When amorphous In<sub>2</sub>O<sub>3</sub>–ZnO (33.3 mol% In<sub>2</sub>O<sub>3</sub>, 66.7 mol% ZnO) is calculated with r²SCAN (remark: a learned potential made the glass), the static dielectric constant is 15.080.

We ran r²SCAN on TlTi<sub>2</sub>C MAX phase and found that its calculated band gap is 0.0 eV.

We ran r²SCAN+rVV10 with HSE06 band edges on tetragonal lanthanum copper oxyselenide (100) grown on post-perovskite CaPtO<sub>3</sub>(010) and found that its valence offset (film less substrate) is 1.69 eV and its conduction offset (film less substrate) is 1.20 eV.

When monoclinic V<sub>2</sub>O<sub>4</sub>F (space group Cc, No. 9) is calculated with r²SCAN+U (remark: without LO-TO splitting), the highest zone-center phonon frequency is 1031 cm-1.

We ran HSE on rhombohedral Ge<sub>2</sub>Sb<sub>2</sub>S<sub>2</sub>Te<sub>3</sub> (space group R3m, No. 160) and found that its calculated smallest direct gap is 0.765 eV.

We ran r²SCAN on Nb2V2W3 (space group C2/m) and found that its interband ε2 (0.5 eV) is 100, its interband ε2 (0.75 eV) is 62, its interband ε2 (1 eV) is 37, its interband ε2 (1.25 eV) is 29, its interband ε2 (1.5 eV) is 28 and its interband ε2 (2 eV) is 24.

We ran r²SCAN on monoclinic Cu<sub>2</sub>Pd<sub>6</sub>Mn (space group C2/m, No. 12) and found that its states at the Fermi level is 0.59 per eV per atom.

We ran DD-RSH-CAM on silicon on the aluminum site in orthorhombic Al<sub>3</sub>GaN<sub>4</sub> (space group Pmn2<sub>1</sub>, No. 31) (2a (0, 0.83, 0.5)) and found that its transition level above valence band (+1/0) is 5.68 eV and its transition level below conduction band (+1/0) is 0.06 eV.